CaGaAsO (P6<sub>3</sub>mc) (at the lattice parameters of CaAlAsO) was studied in r2SCAN (remark: without LO-TO splitting), where its highest-frequency Γ mode without LO–TO splitting equals 651 cm^-1.

Within r2SCAN+U, Tl<sub>3</sub>PuF<sub>7</sub> (Cm) is found to have a distance to the convex hull of 9 meV atom⁻¹ and a mass per unit volume of 7.41 g/cm3.

C<sub>4</sub>Br<sub>2</sub>F<sub>6</sub>Te (C2/c) was studied in SevenNet-0+D3(BJ) (machine-learned potential), where its enthalpy of formation equals -0.78 eV per atom.

V<sub>4</sub>Ru<sub>5</sub>Pd (P4/mmm) was studied in r2SCAN, where its CIE L* equals 84, its a* coordinate in CIELAB color space equals 1, its b* equals -1 and its chroma (C*<sub>ab</sub>) equals 2.

Within r2SCAN, Hf6PdGa2 (P-62m) is found to have a wavelength of the reflectance dip of 600 nm and a reflectivity at the dip wavelength of 50 %.

LaPd<sub>5</sub> (F-43m) was studied in PBEsol, where its enthalpy of formation equals -0.47 eV per atom.

C17H15BrO3 (P-1) was studied in r2SCAN+rVV10, where its volume per atom equals 9.6 Å^3/atom.

Mg<sub>2</sub>Mo<sub>4</sub>NiRh<sub>5</sub> (I4/mmm) ((001) in-plane biaxial strain of -1%) was studied in r2SCAN (remark: doubtful), where its energy difference ΔE with respect to the unstrained lattice equals 3.308 meV atom⁻¹.

WMoS<sub>4</sub> (Cmm2) was studied in r2SCAN+rVV10, where its W 5d orbital occupancy per atom equals 4.9, its Mo 4d orbital occupancy per atom equals 5.2, its VBM-referenced center of mass of the occupied Mo 4d partial DOS equals -3.67 eV, its S 3p orbital occupancy per atom equals 4.3 and its VBM-referenced center of mass of the occupied S 3p partial DOS equals -4.04 eV.

TaNbW<sub>2</sub>C<sub>3</sub> (R3m) was studied in HSE06, where its calculated bandgap equals 0.00 eV.

Within HSE06, on the structure from r2SCAN+rVV10, of the electrons alone, at long wavelengths, Hg<sub>2</sub>CdZnS<sub>4</sub> (I-42m) is found to have a birefringence at the HSE06 level of 0.018 and a n (HSE06) of 2.517.

Within r2SCAN+rVV10, monoclinic ordered Rb0.25K0.75I (P2/c) is found to have a volume per atom of 44.4 Å^3/atom.

Cs<sub>6</sub>Co<sub>3</sub>Br<sub>14</sub> (P1) was studied in r2SCAN+U+rVV10, where its enthalpy of formation equals -1.29 eV per atom.

Within r2SCAN+rVV10 shifted to the HSE06 gap, CsSnS<sub>3</sub> (P-1) is found to have a long-wavelength index of refraction of 2.20, an electronic part of the relative permittivity (ε<sub>el</sub>) of 4.86, a real part of the complex refractive index at 589 nm of 2.33, a long-wavelength Δn of 0.254, a birefringence at 589 nm of 0.324 and a ν<sub>d</sub> of 12.

Ta<sub>3</sub>NbW (I4mm) (spin-orbit: if heavy) was studied in Eliashberg theory (on r2SCAN's linear response, with PBEsol's spin-orbit correction), where its coherence length ξ of the defect-free superconductor equals 83 nm, its superconducting gap variation across the Fermi surface (r2SCAN, SOC-corrected where applicable) equals 35 % and its λ⟨ω²⟩ (r2SCAN, with any SOC correction) equals 204 meV².

Within r2SCAN+rVV10, Cu (111) deposited on CdF<sub>2</sub> (111) is found to have a metal–substrate distance of 2.15 Å.